First-principles data

| compound | space group | theory | average interband ε₂ between 800 and 2500 nm |
|---|---|---|---|
| Ti4AuSi4 | C2/m, No. 12 | r2SCAN | 37 |